First-principles data

1. Pr2CuSi2 (C2/m): r2SCAN (remark: 4f moments left out) M_tot per f.u. 0.00 μB